Simulation summary

Compound; Symmetry; Theory; Drude plasma frequency [eV]; v_F,rms [×10⁵ m/s]; ρ_0λ product [×10⁻¹⁶ Ω m²]; Smallest principal plasma frequency [eV]; Maximum Drude plasma frequency [eV]; ρλ along the most favorable axis [×10⁻¹⁶ Ω m²]
Ti3BTe; P21/m; r2SCAN; 2.70; 2.58; 18.9; 2.23; 3.26; 13.5